At the r2SCAN+rVV10 level, ScTeSe₄ (C2/m) shows a states at the Fermi level of 0.45 per eV per atom.

At the DFT-r2SCAN level, BaNi₂Bi₂ (I4/mmm) shows a states at the Fermi level of 0.56 per eV per atom.

At the DFT-r2SCAN level, ZrW2Fe9 (R-3m) shows a states at the Fermi level of 0.56 per eV per atom.

According to DFT-r2SCAN, BaC₈ (P6/mmm) has a states at the Fermi level of 0.21 per eV per atom.

At the DFT-r2SCAN level, Ca2AgZn3 (Fmmm) shows a states at the Fermi level of 0.45 per eV per atom.

According to DFT-r2SCAN, MnRu₅Ga₄ (P4/mmm) has a states at the Fermi level of 0.64 per eV per atom.

According to DFT-r2SCAN, Mg₃Ir₃CuGa₂ (P6̄2m) has a states at the Fermi level of 0.26 per eV per atom.

According to DFT-r2SCAN, V₈Al₄C₃N (P3̄m1) has a states at the Fermi level of 0.58 per eV per atom.